Simulation summary

Calculations on TiVCo in Amm2, #38 with r2SCAN yield a distance to the convex hull of 91 meV/atom, a cohesive energy of 4.88 eV/atom, a D(EF) of 0.79 per eV per atom, an unrenormalised electronic heat capacity coefficient of 5.58 mJ/(mol K²) and a ρ of 6.59 g/cm³.
With PET-OMAD-S (machine-learned potential), we obtain for Ti3InN in Pm-3m a directionally averaged linear coefficient of thermal expansion (CTE) at 300 K of 9.225 ppm/°C, an average Grüneisen parameter at 300 K of 1.627, a constant-pressure heat capacity at 300 K of 109.00 J/(mol K) and a standard entropy at 298.15 K of 131.10 J/(mol K).